Computed values

r2SCANh predicts that SrMg7Zn8Si16As32 (I-4, No. 82) has a cell volume of 2902 Å³ and a number of atoms in the cell of 128.
r2SCAN gives Zr6PtSb2 (P-62m, No. 189) a volume of the conventional unit cell of 198.2 Å³ and a number of formula units Z of 1.
r2SCAN+rVV10 predicts that Li3LaAs2 (P-3m1) has a unit cell volume (6 atoms) of 114.4 Å³.
PET-MAD-S 1.6 (machine-learned potential) predicts that Zr2SiGe (Pmmm, No. 47) has a unit cell volume of 74.92 Å³ and a number of formula units Z of 1.
PET-OMAD-S (machine-learned potential) predicts that ZrAgZnC2 (I-4m2) has a unit cell volume (Z = 2) of 183.1 Å³.
r2SCAN predicts that Mo3Si4 (I4/mmm, No. 139) has a conventional cell volume of 191.5 Å³ and a number of atoms in the cell of 14.
PBEsol gives Li4AgAu3O4 (C2/m, No. 12) a unit cell volume (Z = 2) of 296.0 Å³.
RPBE gives rock-salt KBr a unit cell volume of 332.0 Å³ and a number of formula units Z of 4.
PET-OMat-S (machine-learned potential) gives SnSe2 (I-42d) a unit cell volume (12 atoms) of 413.5 Å³.
r2SCAN gives SrLa2Ga3 (P4/mmm, No. 123) a unit-cell volume (6 atoms) of 166.0 Å³ and a volume per atom of 27.67 Å³.
r2SCAN gives ordered Ba0.5Ca0.5Sc3Au4Ge4 (P3, No. 143) a unit cell volume of 1457 Å³ and a number of atoms in the cell of 72.
HSE06 gives PrAlO3 (R-3c) a volume of the unit cell (hexagonal axes, 30 atoms) of 320.7 Å³ and a volume per atom of 10.69 Å³.
vdW-DF-C09 gives BaPdPb3 (I4mm, No. 107) a unit cell volume of 296.0 Å³ and a number of atoms in the cell of 10.
MACE-MPA-0 (machine-learned potential) predicts that Cd5ZnTe6 (P31m, No. 157) has a volume of the unit cell of 426.4 Å³, a number of formula units Z of 1 and a volume per atom of 35.53 Å³.
r2SCAN0 predicts that scheelite-type HfSiO4 has a unit cell volume of 229.7 Å³, a number of atoms in the cell of 24 and a volume per atom of 9.570 Å³.
PBEsol predicts that Zr2CoRuSi2 (C2/m, No. 12) (remark: doubtful: it relaxed to a cell whose proportions differ from the given one's by over 8%) has a cell volume V of 181.5 Å³ and a number of atoms in the cell of 12.
PBEsol predicts that Sr2Se3 (I41md, No. 109) has a conventional cell volume of 540.5 Å³, a number of atoms in the cell of 20 and a volume per atom of 27.02 Å³.
HSE06+D3 gives CsPrHgSe3 (Cmcm) a volume of the conventional unit cell (24 atoms) of 749.3 Å³.
r2SCAN+rVV10 gives ordered Ga2Te1.75Se1.25 (P1, No. 1) a unit cell volume (20 atoms) of 565.0 Å³ and a volume per atom of 28.25 Å³.
PBEsol gives Cd3Hg2Se2Te3 (R3m, No. 160) a cell volume (hexagonal axes) of 955.0 Å³ and a number of formula units Z of 3.
r2SCAN predicts that YNi3Be2 (P6/mmm) has a unit cell volume (6 atoms) of 72.96 Å³.
PBE+D3(BJ) predicts that 4H-ZnS (P63mc) has a volume of the conventional unit cell (8 atoms) of 158.7 Å³.
r2SCAN+rVV10 gives Sr2GeO4 (I4/mmm) a volume of the conventional unit cell (Z = 2) of 180.2 Å³ and a volume per atom of 12.87 Å³.
r2SCAN predicts that TaVWCrAgAl (P4/nmm, No. 129) has a unit cell volume of 183.5 Å³, a number of atoms in the cell of 12 and a volume per atom of 15.29 Å³.
HSEsol predicts that NaBa15Sn8Te24 (P1) has a unit cell volume (Z = 1) of 1863 Å³ and a volume per atom of 38.81 Å³.
r2SCAN predicts that NbNi2 (Cmcm, No. 63) has a unit cell volume of 155.7 Å³ and a number of atoms in the cell of 12.
r2SCAN predicts that ordered Cd0.75Zn0.25S0.75Te0.25 (P3m1, No. 156) has a cell volume V of 209.2 Å³ and a number of atoms in the cell of 8.
PBEsol predicts that CoPdNi2Ge4 (Pm, No. 6) has a unit cell volume of 109.4 Å³ and a number of atoms in the cell of 8.
PET-OMAD-S (machine-learned potential) gives Ga2AlB2P5 (R3m, No. 160) a unit cell volume (hexagonal axes, Z = 3) of 496.5 Å³.
r2SCAN gives Zr3NbO8 (I-42m, No. 121) a cell volume of 269.5 Å³ and a number of formula units Z of 2.
PBEsol gives CsMo3S3 (P63/m, No. 176) a conventional cell volume of 325.5 Å³ and a number of formula units Z of 2.
r2SCAN+rVV10 gives KAc3Te4 (P63/mmc) a unit cell volume of 623.2 Å³, a number of atoms in the cell of 16 and a volume per atom of 38.95 Å³.